Simulation summary

Calculations on Mg2Ge3O8 (space group C2/m) with PBEsol+D3(BJ) yield a mean high-frequency relative permittivity of 3.443 and a directionally averaged long-wavelength refractive index of 1.855. Calculations on amorphous Ge19Te47Se34 with r2SCAN+rVV10 (remark: a learned potential made the glass) yield a harmonic specific heat at 100 K of 0.188 J g⁻¹ K⁻¹, a harmonic specific heat at 150 K of 0.215 J g⁻¹ K⁻¹, a harmonic specific heat at 200 K of 0.228 J g⁻¹ K⁻¹, a harmonic specific heat at 250 K of 0.234 J g⁻¹ K⁻¹, a harmonic specific heat at 300 K of 0.238 J g⁻¹ K⁻¹ and a harmonic specific heat at 400 K of 0.242 J g⁻¹ K⁻¹. Calculations on Mg2Pd2Si (space group C2/c) with DFT-r2SCAN yield an unscreened free-electron (Drude) plasma energy of 4.61 eV, a lowest unscreened intraband plasma energy over electric-field directions of 3.43 eV, a lowest plasmon energy of 15.34 eV, a Q_LSP (−ε′/ε″) at 633 nm of 0.31, a solar absorptance of an opaque sample of 38 % and a visible light transmission (VLT) through a 10 nm film of 27 %. Calculations on RbKCu2C4 (space group P-4m2) (at a pressure of 4 GPa) with DFT-HSE06 yield a theoretical lowest direct bandgap of 2.874 eV and a harmonic mean of the directional hole effective masses of 3.506 m₀. Calculations on Sr3Fe2CmO8 (space group Amm2) with DFT-HSE06 yield a largest absolute local magnetic moment on Cm (within atomic spheres) of 6.34 μB, a largest magnitude of the magnetisation integrated over one Fe-centred atomic sphere of 3.86 μB and a largest magnitude of the magnetisation integrated over one O-centred atomic sphere of 0.19 μB. Calculations on a (11-20) slab of SrCoGe2 (space group R-3m) (6.0-Å-thick slab) with DFT-r2SCAN (remark: doubtful: the cell isn't fully relaxed) yield a surface energy of 0.88 J/m2. With DFT-r2SCAN, we obtain for KSr4(BO3)3 (space group Ama2) a mean onsite force constant of the potassium atoms of 39 N/m, a mean onsite force constant of the strontium atoms of 136 N/m, a mean onsite force constant of the boron atoms of 600 N/m and a mean onsite force constant of the oxygen atoms of 282 N/m. Calculations on ScB3N4 (space group Amm2) (Imm2 ordering) with HSE06+BSE yield an Eb (lowest direct exciton) of 0.421 eV, an optical gap (lowest bright exciton) of 1.426 eV and a lowest photon energy hν with α ≥ 10 μm⁻¹ of 1.335 eV.